First-principles data

TlGaSeTe (P-6m2)
functional: PBEsol+D3(BJ)
volume of the conventional unit cell: 226.8 Å³
number of formula units Z: 2
volume per atom: 28.35 Å³

TaPt (Cmcm)
functional: r²SCAN+rVV10
cell volume V (8 atoms): 131.6 Å³

Ag2In2TeSe3 (C2)
functional: r²SCAN
unit cell volume: 471.8 Å³
number of formula units Z: 2
volume per atom: 29.49 Å³

lanthanum iridium germanide LaIrGe (I41md)
functional: r²SCAN
unit cell volume: 272.5 Å³
number of formula units Z: 4

Ta2V4CN2 (C2)
functional: r²SCAN+SOC
unit cell volume (Z = 2): 207.3 Å³

TlSbTe2 (R-3m)
functional: PET-OMAD-S (machine-learned potential)
unit-cell volume (hexagonal axes, Z = 3): 386.6 Å³

CuIrAl10 (Pmmm)
functional: MACE-MPA-0 (machine-learned potential)
unit cell volume (12 atoms): 186.5 Å³
volume per atom: 15.54 Å³

LiCaCd (Cmcm)
functional: r²SCAN
volume of the conventional unit cell: 598.1 Å³
number of formula units Z: 8